Computed values

[r2SCAN+U] ZnCr(BO3)2 (space group R-3): site moments (Cr) = 1.82 μB
[rMGGAC] MoPt12 (space group Im-3): theoretical band gap = 0.0 eV
[DFT-r2SCAN] Mn3As4 (space group C2/m): net moment = 1.3 μB per atom
[r2SCAN+rVV10] Pm-3m LaAlO3(100) on Cmc21 Bi2SiO5(100): work of separation = 1.93 J/m², shortest distance across = 1.81 Å, interface dipole = 0.359 eV
[DFT-r2SCAN] CrPd14As (space group Amm2): nearest neighbours (Pd–As) = 2.61 Å, nearest neighbours (Cr–Pd) = 2.62 Å, nearest neighbours (Pd–Pd) = 2.70 Å
[DFT-r2SCAN] Nb3VSn2C2 (space group P3m1): bulk modulus = 153 GPa
[DFT-r2SCAN] Ba2PbTiO6 (space group P4mm), (221) surface (remark: may be polar): surface energy = 1.1 J/m²
[PET-OMat-S+D3(BJ) (machine-learned potential)] Ga6As5Sb (space group Pmm2): volume = 24 Å³ per atom
[r2SCAN+rVV10] cubic ScPt (111) on a rhombohedral Al2O3 (0001) substrate (remark: this method failed a lab check: work of separation): work of separation = 3.38 J/m²
[DFT-HSE06] Zn0.5Mg0.5GeO3 (space group R-3), random mixed crystal: theoretical band gap = 5.0 eV
[r2SCAN + SOC] Na2SrP4O12 (space group P4/nbm), holes: Seebeck coefficient at 900 K (doping 1e+18 per cm³) = 769 μV/K, Seebeck coefficient at 900 K (doping 1e+19 per cm³) = 571 μV/K, Seebeck coefficient at 900 K (doping 1e+20 per cm³) = 374 μV/K, Seebeck coefficient at 900 K (doping 1e+21 per cm³) = 188 μV/K
[DFT-PBEsol] L11 PtPd: resistivity times mean free path, ρλ (in the basal plane) = 4.035 10⁻¹⁶ Ω m², resistivity times mean free path, ρλ (along c) = 4.383 10⁻¹⁶ Ω m²
[r2SCAN+rVV10 with HSE06 band edges] V2O5 (vanadium(V) oxide) (space group C2/m), Ti_V defect, μ_i fixed by the host's decomposition phases: formation energy with Fermi level in mid gap = 1.75 eV
[DFT-PBEsol] beta-Li3TaO4 (space group C2/c), Sn substituting for Ta, 1 in 4: substitution energy = 7.1 eV
[r2SCAN+rVV10 with HSE06 band edges] hexagonal SrAgP (0001) deposited on rhombohedral InGaZnO4 (11-20): valence offset (film less substrate) = 2.81 eV, conduction offset (film less substrate) = 0.763 eV
[rVV10] C16H6Cl2N4 (space group P21/c), under 2 GPa pressure: mean electron mass = 1.83 electron masses